Simulation summary

When TlRh3O6 (Cmcm) is calculated with DFT-r2SCAN, the unit cell volume (Z = 4) is 616.8 Å³ and the volume per atom is 15.42 Å³.
We ran DFT-r2SCAN on V4Rh3InO16 (P2/m) and found that its cell volume V (Z = 1) is 296.4 Å³.
We ran PET-OMAD-S (machine-learned potential) on orthorhombic PdSi and found that its cell volume V is 116.2 Å³ and its number of formula units Z is 4.
We ran DFT-PBE on HfGeZr2S8 (C222) and found that its unit cell volume is 587.0 Å³ and its number of atoms in the cell is 24.
When Ba2Cu2SSe2 (P-1) is calculated with DFT-r2SCAN, the volume of the unit cell (Z = 1) is 171.2 Å³ and the volume per atom is 24.46 Å³.
We ran DFT-r2SCAN on AlCaLiN2 (P21/c) and found that its cell volume is 227.6 Å³ and its number of atoms in the cell is 20.
When HfSi (P63/mmc) is calculated with DFT-PBE, the unit cell volume is 80.77 Å³ and the number of atoms in the cell is 4.
We ran PET-OMAD-S (machine-learned potential) on Cs2Li2ZrSe4 (C222) and found that its cell volume V is 554.5 Å³ and its number of atoms in the cell is 18.
We ran BLYP on HfGeZrTiO8 (I-4) and found that its conventional cell volume (Z = 2) is 268.6 Å³.
We ran DFT-HSE06 on AlGa5P2As4 (R3) and found that its unit-cell volume (hexagonal axes) is 794.4 Å³ and its number of atoms in the cell is 36.
When δ-HfN is calculated with DFT-PBE, the cell volume (Z = 4) is 93.82 Å³.
When Pd2NiF6 (P42/mnm) is calculated with DFT-r2SCAN, the cell volume V is 233.8 Å³ and the number of formula units Z is 2.